First-principles data

Crystal & Theory & Remark & φBn [eV] & φBp [eV] \\
\hline
Mo₂B on top of ZnO (101̄0) & r2SCAN with HSE06 band edges & this method failed its lab check & 0.02 & 2.48 \\
Sc on top of diamond (001) & r2SCAN with HSE06 band edges & this method failed its lab check & 3.56 & 1.74 \\